Compound & Space group & Theory & Number of 4d electrons per palladium atom in filled states & Barycentre of the filled part of the Pd 4d band referenced to the valence band edge E$_{v}$ [eV] & Number of 5d electrons per iridium atom in filled states & Barycentre of the filled part of the Ir 5d band referenced to the valence band edge E$_{v}$ [eV] & Number of 2p electrons per fluorine atom in filled states & Barycentre of the filled part of the F 2p band referenced to the valence band edge E$_{v}$ [eV] \\
\hline
triclinic F8 Ir1 Na2 Pd1 & P$\bar{1}$ & r2SCAN & 8.4 & -1.12 & 6.4 & -3.52 & 5.6 & -4.60 \\